Q: What does r2SCAN+rVV10 give for RbGa2Al5O2N6 (I-4m2)?
A: The cell volume V is 367.7 Å³ and the number of formula units Z is 2.